crystal  method  result
P63/mmc Al5C3N (0001) with a P4/mmm Ba2Nb5O9 (001) overlayer  r2SCAN+rVV10  shortest distance across 2.00 Å; interface dipole -0.66 eV
R-3m B6P (01-12) with a Cmcm Y3Ge4 (001) overlayer  r2SCAN+rVV10  shortest distance across 2.08 Å; interface dipole -0.71 eV
Fm-3m Yb (100) with an I41md NbP (001) overlayer  r2SCAN+rVV10  shortest distance across 2.94 Å
Pm-3m CoAl(100) on Fm-3m Co(100), fit 2  r2SCAN+rVV10  shortest distance across 2.14 Å; contact potential -0.0600 eV
I-42d SiO2 (100) with a Fm-3m Rh (111) overlayer  r2SCAN+rVV10  shortest distance across 2.08 Å
6H SiC (10-10) with a P63/mmc Ru (10-11) overlayer  r2SCAN+rVV10  shortest distance across 1.94 Å; interface dipole -0.07 eV
I41md NbAs(001) on Pnma CaMnO3(010)  r2SCAN+rVV10  shortest distance across 2.05 Å; interface dipole -1.67 eV
I-42d AgInS2 (101) with a P63/m Nb3Te4 (10-10) overlayer  r2SCAN+rVV10  shortest distance across 2.43 Å; interface dipole -1.91 eV
R-3m RbErS2 (10-14) with a Fm-3m TaN (100) overlayer  r2SCAN+rVV10  shortest distance across 2.28 Å; interface dipole 0.89 eV
P63/mmc Cd(10-11) on I-4 Cu2ZnGeTe4(100)  r2SCAN+rVV10  shortest distance across 2.65 Å; interface dipole -0.45 eV
P-421m AgYTe2 (001) with a Cmcm TaB (010) overlayer  r2SCAN+rVV10  shortest distance across 2.80 Å; interface dipole 0.531 eV
P4/nmm NaMgAs (001) with a Fm-3m Co2FeSi (100) overlayer  r2SCAN+rVV10  shortest distance across 2.62 Å; interface dipole 2.46 eV
Pnma GeS (100) with a P63/mmc Ti2AlN (10-10) overlayer  r2SCAN+rVV10  shortest distance across 2.23 Å; interface dipole 0.132 eV
I4/mmm Ba2HfS4 (001) with a Pnma NiGe (001) overlayer  r2SCAN+rVV10  shortest distance across 2.44 Å; interface dipole 1.54 eV
P41212 SiO2 (001) with an I41/amd GdVO4 (110) overlayer  r2SCAN+rVV10  shortest distance across 1.66 Å; interface dipole -3.05 eV
P63/mmc CaIn2P2 (0001) with a P4/nmm HfSiS (001) overlayer  r2SCAN+rVV10  shortest distance across 2.67 Å; interface dipole 0.20 eV
Fd-3m LaNi2 (111) with a Fm-3m Pt (111) overlayer  r2SCAN+rVV10  shortest distance across 2.48 Å; contact potential 2.37 eV
Pm-3m ErMg(100) on Fm-3m GeTe(100)  r2SCAN+rVV10  shortest distance across 2.62 Å; interface dipole -1.29 eV
R3m InSe (0001) with a R-3m LiPb (11-20) overlayer  r2SCAN+rVV10  shortest distance across 2.69 Å; interface dipole -0.44 eV
Fd-3m Si (111) with a Fm-3m Mg2Ge (111) overlayer  r2SCAN+rVV10  shortest distance across 2.59 Å
I-42d ZnCN2 (110) with a P6222 NbGe2 (10-10) overlayer  r2SCAN+rVV10  shortest distance across 2.09 Å; interface dipole -1.07 eV
I4/mcm Hf2Ge(112) on Pm-3m LaAlO3(110)  r2SCAN+rVV10  shortest distance across 2.01 Å; interface dipole 0.65 eV
P63mc BeO (10-10) with a Fm-3m TaN (100) overlayer  r2SCAN+rVV10  shortest distance across 1.80 Å; interface dipole -0.292 eV
Fdd2 Sr3P4 (010) with a P-3m1 Sb2Te (0001) overlayer  r2SCAN+rVV10  shortest distance across 2.73 Å; interface dipole 1.46 eV
Pm-3m RuAl(111) on P-3m1 HfSe2(0001)  r2SCAN+rVV10  shortest distance across 2.33 Å; interface dipole -0.29 eV
P63/m Si3N4 (11-20) with a P63/mmc Mg (0001) overlayer, fit 3  r2SCAN+rVV10  shortest distance across 1.98 Å; interface dipole -4.04 eV
Pca21 Bi2MoO6 (100) with a Pm-3m PrHg (100) overlayer  r2SCAN+rVV10  shortest distance across 2.22 Å; interface dipole -1.93 eV
P2/c ScTaO4 (11-1) with a P42/mnm MoO2 (100) overlayer, fit 2  r2SCAN+rVV10  shortest distance across 1.77 Å; interface dipole 0.764 eV
P63/mmc WS2 (0001) with an Im-3m V (111) overlayer  r2SCAN+rVV10  shortest distance across 2.25 Å; interface dipole -0.76 eV
P21/c LaVO4 (011) with a P-6m2 NbN (10-10) overlayer  r2SCAN+rVV10  shortest distance across 2.18 Å; interface dipole 0.466 eV
Fd-3m ZnCr2O4 (100) with a P4mm BaTiO3 (100) overlayer  r2SCAN+rVV10  shortest distance across 1.84 Å; interface dipole 0.07 eV
Fd-3m ScNi2(100) on I4/mmm Ba2ZrS4(001)  r2SCAN+rVV10  shortest distance across 2.20 Å; interface dipole 1.57 eV